compound  space group  functional  result
MnAm2N3  Immm  DFT-r2SCAN  unit cell volume (Z = 2) 159.8 Å³; volume per atom 13.32 Å³
ZnPdNiIn  F-43m, #216  DFT-PBEsol  unit cell volume (Z = 4) 231.4 Å³
SrSmAl8  P4/mmm, #123  DFT-r2SCAN  unit cell volume 211.1 Å³; number of formula units Z 1
NaSmP2S6  P21/c, #14  SCAN  unit cell volume (Z = 4) 880.8 Å³; volume per atom 22.02 Å³
GaSe  Cmcm, #63  PET-OMat-S+D3(BJ) (machine-learned potential)  unit cell volume 393.2 Å³; number of atoms in the cell 16
Li3LaPd2  C2/m, #12  DFT-r2SCAN  unit cell volume (Z = 4) 451.2 Å³
Cd4S3Te  Pmn21  DFT-r2SCAN  unit cell volume 441.4 Å³; number of atoms in the cell 16
HfTa2WC4  R3m  DFT-r2SCAN  unit cell volume (hexagonal axes, Z = 3) 269.1 Å³